Within r2SCAN meta-GGA, BaTiTe3 [P3m1] is found to have a cell volume of 170.2 Å³ and a number of atoms in the cell of 5.
Within PET-MAD-S 1.6 (machine-learned potential), InAl₃N₄ [P3m1, #156] is found to have a cell volume of 93.19 Å³ and a number of formula units Z of 1.
Within r2SCAN+rVV10, calcium plumbate [Pbam, #55] is found to have a cell volume of 191.1 Å³, a number of atoms in the cell of 14 and a volume per atom of 13.65 Å³.
Ti₂NbN₃ [Pmmm, #47] was studied in r2SCAN meta-GGA, where its cell volume (12 atoms) equals 119.5 Å³ and its volume per atom equals 9.962 Å³.
Zr₂Pd₃Ag [P4mm, #99] was studied in DFT (PBEsol), where its cell volume equals 102.7 Å³ and its number of atoms in the cell equals 6.
Within r2SCAN meta-GGA, TaTiPtAl₃ [P6₃mc, #186] is found to have a cell volume (Z = 2) of 185.0 Å³.
Within r2SCAN meta-GGA, ScCuO₃ [R-3c, #167] is found to have a cell volume (hexagonal axes, 30 atoms) of 298.1 Å³ and a volume per atom of 9.938 Å³.
Within PET-MAD-S 1.6 (machine-learned potential), Sb7GaAs8 [Pm] is found to have a cell volume of 410.4 Å³ and a number of atoms in the cell of 16.
Within r2SCAN meta-GGA, Ag12Ga3Sn [P4/mmm] is found to have a cell volume of 279.0 Å³, a number of formula units Z of 1 and a volume per atom of 17.44 Å³.
Within r2SCAN meta-GGA, Al₆AsP₃Sb₂ [P1, #1] is found to have a cell volume of 283.0 Å³ and a number of atoms in the cell of 12.
Within PW91, KMgSb [P4/nmm] is found to have a cell volume of 195.8 Å³, a number of formula units Z of 2 and a volume per atom of 32.63 Å³.
Within DFT (PBE), ordered Zr₀.₂₅Hf₀.₇₅O₂ [Cmmm, #65] is found to have a cell volume of 309.8 Å³ and a number of atoms in the cell of 24.
Ca4TeSI2 [P2/m] was studied in r2SCAN meta-GGA, where its cell volume (Z = 1) equals 241.1 Å³.
Within DFT (PBEsol), TiTa₂Al₄ [I4/mmm, #139] is found to have a cell volume of 235.3 Å³, a number of atoms in the cell of 14 and a volume per atom of 16.81 Å³.
Ta₄CN₃ [P-3m1, #164] was studied in DFT (PBEsol), where its cell volume equals 86.38 Å³ and its number of formula units Z equals 1.
Ge2PbC3 [P3m1] was studied in DFT (PBEsol), where its cell volume equals 85.64 Å³, its number of formula units Z equals 1 and its volume per atom equals 14.27 Å³.
InGaS₂ [P3m1, #156] was studied in r2SCAN+D3(BJ), where its cell volume equals 190.9 Å³, its number of formula units Z equals 2 and its volume per atom equals 23.87 Å³.
Within r2SCAN+rVV10, PaO(BO3) [Pmma] is found to have a cell volume (Z = 2) of 182.6 Å³.
tantalum arsenide [P6₃mc, #186] was studied in rev-vdW-DF2, where its cell volume (Z = 2) equals 74.68 Å³.
Within r2SCAN meta-GGA, Ni₃MnSe₄ [P-43m, #215] is found to have a cell volume (8 atoms) of 155.0 Å³ and a volume per atom of 19.37 Å³.
Within r2SCAN+rVV10, C₁₄H₁₈N₂O₅Zn [C2/c, #15] is found to have a cell volume of 1267 Å³, a number of atoms in the cell of 160 and a volume per atom of 7.920 Å³.
Within r2SCAN meta-GGA, NiAg₂Al [F-43m, #216] is found to have a cell volume of 235.5 Å³ and a number of atoms in the cell of 16.
Within r2SCAN+rVV10, RhSnS [P2₁/c, #14] is found to have a cell volume of 222.4 Å³, a number of formula units Z of 4 and a volume per atom of 18.53 Å³.
Within MS-PBEl, CaCrCoC₂ [I-4m2, #119] is found to have a cell volume of 124.6 Å³ and a number of atoms in the cell of 10.